| Formula | Space group | Method | Result |
|---|---|---|---|
| cubic ZrFe4Ga | F-43m | DFT (r2SCAN) | Zr local moment -0.66 μB; Fe local moment 2.40 μB; Ga local moment -0.12 μB |
| orthorhombic NiRh4 | Immm | DFT (r2SCAN) | Ni local moment 0.90 μB |